Crystal  Space group  Functional  Result
Cs₂CaSe₂  No. 72  HSE06  volume of the conventional unit cell 852.6 Å³; number of formula units Z 4
NaMnCd₃P₃  No. 6  r2SCAN+rVV10  volume of the conventional unit cell (16 atoms) 341.6 Å³
MoB₂O₆  No. 31  r2SCAN  volume of the conventional unit cell (Z = 2) 220.9 Å³
Zr3TiAs4  P3m1  PBEsol  volume of the conventional unit cell 152.6 Å³; number of formula units Z 1; volume per atom 19.08 Å³
CaTiNiPtBi₂  No. 24  r2SCAN  volume of the conventional unit cell 523.7 Å³; number of atoms in the cell 24; volume per atom 21.82 Å³
Si₃N  No. 65  r2SCAN+rVV10  volume of the conventional unit cell 528.6 Å³; number of atoms in the cell 16
Ge2STe  I-42d  r2SCAN+SOC  volume of the conventional unit cell 414.0 Å³; number of formula units Z 4
In  R-3m  r2SCAN  volume of the conventional unit cell (hexagonal axes) 236.8 Å³; number of atoms in the cell 9